DFT results

According to r2SCAN+U, K2MnF5·H2O (P2_1/m, monoclinic) has an elastic constant C11 of 36.9 GPa, an elastic constant C12 of 18.7 GPa, an elastic constant C13 of 10.7 GPa, an elastic constant C22 of 80.5 GPa, an elastic constant C23 of 22.6 GPa and an elastic constant C33 of 17.5 GPa.
According to r2SCAN, Pt2SnSb3 (Pm) has an elastic constant C11 of 148 GPa, an elastic constant C12 of 102 GPa, an elastic constant C13 of 69.9 GPa, an elastic constant C22 of 152 GPa, an elastic constant C23 of 54.9 GPa and an elastic constant C33 of 238 GPa.
At the r2SCAN+rVV10 and r2SCAN level, La3AlSe6 (Cmc21) shows an elastic constant C11 of 94.3 GPa, an elastic constant C12 of 35.6 GPa, an elastic constant C13 of 39.5 GPa, an elastic constant C22 of 82.0 GPa, an elastic constant C23 of 31.7 GPa and an elastic constant C33 of 96.8 GPa.
According to r2SCAN, cubic double perovskite Sr2GaTaO6 has an elastic constant C11 of 307 GPa, an elastic constant C12 of 122 GPa and an elastic constant C44 of 112 GPa.